{"compound": "La2Mg6Ga3", "space_group": "P-62m", "method": "r2SCAN meta-GGA", "absorption of a small sphere in water (400 to 700 nm) [μm²/μm³]": 16, "absorption of a small sphere in water (700 to 1350 nm) [μm²/μm³]": 5.1}
{"compound": "MgZrNi2Bi2", "space_group": "I-42d", "system": "(101) surface, ending in MgBi over Ni, from the bulk band edges", "method": "r2SCAN meta-GGA", "surface electron affinity [eV]": 3.69}